Simulation summary

1. gamma-BaAlF5 (P21): r²SCAN computed band gap of the nonpolar reference structure 8.55 eV